First-principles data

Within GGA-PBEsol, cadmium(II) fluoride in P42/mnm is found to have a static dielectric constant κ of 7.6. Experiment gives CdF2 (Fm-3m) a static permittivity of 8.33 (300 K, at 0.1-10 MHz).
La3O4Br in Cmcm (at 300 K) was studied in r²SCAN, where its lattice component of thermal conductivity (κ_l) equals 3.4 W/(m·K), its isotope-pure lattice thermal conductivity (LTC) equals 3.4 W/(m·K), its κ_lat (grain size 100 nm) equals 2.8 W/(m·K), its lattice component of thermal diffusivity equals 2.0 mm²/s, its isochoric volumetric heat capacity equals 1.74 MJ/(m³ K) and its heat-capacity-weighted relative anharmonic linewidth (% of phonon frequency) equals 2.7.
Within r2SCAN+rVV10, PbAtF in P4/nmm is found to have an electron effective mass in the ab plane of 0.27 m₀ and an electron effective mass along c of 1.3 m₀.
Within r²SCAN, the Y-Mg-Al compound YMg2Al2 in I4/mmm is found to have a N_4d(E_F) of Y in states/(eV·Y atom) of 0.75 and a N_3p(E_F) of Al in states/(eV·Al atom) of 0.27.
Ta2CoPt2CuAl2 in P-4m2 was studied in DFT-LDA, where its calculated E_g equals 0.00 eV.
Within r²SCAN, the Hf-Nb-Ru compound Hf3Nb5Ru4 in I4/mmm is found to have a volume per atom of 17.3 Å3/atom.
Within r2SCAN+rVV10, a film of K3P(10-10) (P63/mmc) on Ca2SiO4(010) (Pnma) is found to have a work of separation of 1.01 J/m^2, a minimum atom–atom distance between film and substrate of 2.53 Å and an interfacial dipole energy of -0.19 eV.
the Fe-Co-Pt compound Fe3Co3Pt2 in Pmm2 (SL with (m, n) = (1, 1)) was studied in GGA-PBEsol, where its calculated density equals 12.74 g/cc, its average nearest-neighbour interatomic distance equals 2.518 Å, its lattice parameter a equals 4.155 Å, its unit-cell edge length b equals 5.139 Å, its c lattice constant equals 4.483 Å and its avg. distance from Co to its 12 NNs equals 2.564 Å.
Within r²SCAN, Na4AuIBrCl in P2/m (uniaxial strain ε = +1.6% along [001]) is found to have a static dielectric constant κ of 7.3.
Within r²SCAN, α-germanium(IV) nitride (remark: signs depend on the cell's orientation) is found to have a SHG tensor component d31 of -1.68 pm/V, a SHG tensor component d11 of 1.65 pm/V and a SHG tensor component d33 of 1.15 pm/V.
Within r²SCAN, NaZn2(SeO3)2(OH) in Pnma is found to have a principal EFG component V_zz at the Na site of 0.47 ×10²¹ V/m², a η_Q(Na) of 0.85, an abs(C_Q) for Na of 1.18 MHz, a maximum sodium nuclear quadrupole resonance (NQR) frequency of 0.656 MHz, a principal EFG component V_zz at the H site of 4.31 ×10²¹ V/m² and a η_Q(H) of 0.02.
Within r2SCAN+rVV10, Ba6PdP2N in P21/c is found to have a magnetization of 0.035 T and a spin polarization at E_F of 68 %.
Y2BC in C2/m (spin-orbit: if heavy) was studied in r2SCAN with the coupling to phonons, where its r2SCAN electronic specific heat coefficient γ, including any spin-orbit correction equals 4.58 mJ/(mol K²).
Within r2SCAN+rVV10, the barium hafnium sulfide Ba2Hf3S8 in C2/m is found to have an effective mass of electrons of 0.85 m₀.
the potassium mercury bromide K6HgBr8 in R-3 was studied in r2SCAN+rVV10, where its principal EFG component V_zz at the K site equals -0.70 ×10²¹ V/m², its η_Q(K) equals 0.70, its abs(C_Q) for K equals 1.02 MHz and its maximum potassium nuclear quadrupole resonance (NQR) frequency equals 0.552 MHz.
an Ag(100) contact to 1L-SnSe was studied in r2SCAN+rVV10, where its unrelaxed work of separation W_sep equals 0.891 J/m^2, its interlayer distance equals 2.64 Å, its contact work function equals 4.28 eV and its VL shift on addition of the two-dimensional layer equals -0.266 eV.
MnFeSi2 in P4/mmm was studied in r²SCAN, where its principal EFG component V_zz at the Mn site equals 2.74 ×10²¹ V/m², its η_Q(Mn) equals 0.00, its abs(C_Q) for Mn equals 21.9 MHz, its maximum manganese nuclear quadrupole resonance (NQR) frequency equals 6.56 MHz, its principal EFG component V_zz at the Fe site equals -0.79 ×10²¹ V/m² and its η_Q(Fe) equals 0.00.
the Zr-Mo-Co compound Zr3MoCo8 in R3m was studied in r²SCAN, where its ΔH_f equals -0.13 eV atom⁻¹.
SrCo(PO4)2 in C2/m was studied in r2SCAN+U shifted to the HSE06 gap, where its RI (long-wavelength limit) equals 2.09, its ε_∞ equals 4.36, its refractive index n (λ = 589 nm) equals 2.42, its birefringence Δn at long wavelengths equals 0.232, its birefringence value (Δn) at λ = 589 nm equals 0.646 and its direct-transition absorption onset at α = 1 × 10⁴ cm⁻¹ equals 2.33 eV.
B5P3AsSb in R3m was studied in GGA-PBEsol, where its minimum optical phonon frequency ω_min at the Γ point (imaginary modes negative) equals 92.65 cm^-1 and its κ_ph(300 K) perpendicular to the c axis equals 209.0 W/(m·K).
Within r2SCAN+U, the manganese chromium oxide Mn3Cr2O8 in C2/m is found to have a largest magnetic moment from the spin density integrated over an atomic sphere of 3.27 Bohr magnetons.
Within r²SCAN, the Nb-V-Mo compound NbV3Mo2 in P4/mmm is found to have a ΔH_f of -0.07 eV atom⁻¹.
the gallium rhodium oxide GaRhO3 in R-3 was studied in r²SCAN, where its max. polar LO freq. equals 673 cm^-1.
Cd3In2S6 in Cm was studied in TASK, where its calculated TASK band gap indirectness (E_dir − E_g) equals 0.00 eV.
Within r²SCAN, the Ti-Co-Au compound Ti3CoAu in Cmcm is found to have a total DOS at the Fermi energy calculated with SOC of 0.70 per eV per atom.
the scandium ruthenium molybdenum oxide ScRuMoO6 in C2 was studied in r²SCAN, where its volume per atom equals 11.2 Å3/atom.
Within r²SCAN, the palladium telluride Pd7Te3 in C2/m is found to have a calculated E_g of 0.00 eV.
Within r2SCAN+rVV10, the silver aluminum telluride AgAl5Te8 in P-42m is found to have a calculated E_g of 1.26 eV.
Ba3Y2TcO9 in P-3m1 was studied in r²SCAN, where its ΔH_f equals -2.99 eV atom⁻¹.
LaIClF in R3m was studied in r2SCAN+rVV10 shifted to the HSE06 gap, where its RI (long-wavelength limit) equals 1.95, its ε_∞ equals 3.80, its refractive index n (λ = 589 nm) equals 2.00, its birefringence Δn at long wavelengths equals 0.001, its birefringence value (Δn) at λ = 589 nm equals 0.000 and its Abbe number equals 25.
Within BEEF-vdW, the barium scandium iron oxide Ba3ScFe2O9 in P-3m1 is found to have a net magnetization of 0.46 μB/atom.
Hole carriers in PbSb2O6-type strontium metaantimonate in P-31m was studied in r2SCAN + spin-orbit coupling (remark: The holes are so heavy that they may hop rather than move in bands, which the calculation assumes), where its S at carrier concentration 1e+18 cm⁻³ and T = 300 K equals 769 μV/K, its S at carrier concentration 1e+19 cm⁻³ and T = 300 K equals 571 μV/K, its S at carrier concentration 1e+20 cm⁻³ and T = 300 K equals 373 μV/K and its S at carrier concentration 1e+21 cm⁻³ and T = 300 K equals 184 μV/K.